According to optB88-vdW, ReSeTe (Pm, monoclinic) has a cell volume (Z = 4) of 287.5 Å³ and a volume per atom of 23.96 Å³.